DFT results

monoclinic TaZr3Se8 in P2/m, No. 10 by GFN1-xTB (tight binding) (remark: doubtful: it relaxed to a cell whose proportions differ from the given one's by over 8%) -> cell volume (Z = 1) 274.8 Å³, volume per atom 22.90 Å³
rhombohedral In4SeS3 in R3m, No. 160 by MACE-MPA-0+D3(BJ) (machine-learned potential) -> cell volume (hexagonal axes) 669.0 Å³, number of formula units Z 3
orthorhombic NiPdFe in Imm2, No. 44 by EAM (force field) -> cell volume 75.77 Å³, number of formula units Z 2, volume per atom 12.63 Å³
In2AlAsSb2 in P3m1 by r²SCAN -> cell volume (12 atoms) 371.4 Å³